HSE06 + spin-orbit coupling run on triclinic K2CdCr2O8·2H2O (P-1), hole transport finished: maximum S²σ/τ at 300 K = 5.6 ×10¹⁰ W/(m K² s), maximum S²σ/τ at 600 K = 8.6 ×10¹⁰ W/(m K² s), maximum S²σ/τ at 900 K = 9.4 ×10¹⁰ W/(m K² s)
r2SCAN with HSE06 band edges run on rhombohedral WMg3O6 (R-3), Li dopant on a Mg site (Li_Mg) finished: unpaired electron number in the q = +2 state = 1, unpaired electron number in the q = +1 state = 0.00, unpaired electron number in the q = 0 state = 1, unpaired electron number in the q = -1 state = 0.00